DFT results

Sc5 Se6 in C2/m by DFT (r2SCAN) -> states at the Fermi level 0.48 per eV per atom
P63/mmc MnTe(0001)/Fm-3m Mg2Sn(111) by r2SCAN+rVV10 with HSE06 band edges -> valence offset (film less substrate) -1.10 eV, conduction offset (film less substrate) -0.08 eV
Ca2 La1 O6 P1 in P21/c by DFT (r2SCAN) -> hole mass (harmonic mean over directions) 2.152 m_e
Cu4 Ge1 in I4/m by hybrid DFT (HSE06) -> volume 12.6 Å³/atom
Zr4C3N in Pm-3m by DFT (r2SCAN) -> superconducting gap 0.062 meV, London penetration depth 49 nm, coherence length 1900 nm, Sommerfeld coefficient with phonon enhancement 4.8 mJ/(K² mol of formula units), states of both spins at Fermi level 0.18 per eV per atom, plasma energy 4.7 eV
Ga4PAsSb2 in Pmm2 by SevenNet-0 (machine-learned potential) -> lowest optical phonon at the zone centre (negative if imaginary) 51.96 cm⁻¹
HfRhIn5 in P4/mmm by DFT (r2SCAN) -> permittivity at 633 nm (ε1) 1.9, permittivity at 633 nm (ε2) 21
AgMnPuO6 in P-31c by DFT (r2SCAN) -> hole mass (in the ab plane) 2.0 m_e, hole mass (along c) 0.96 m_e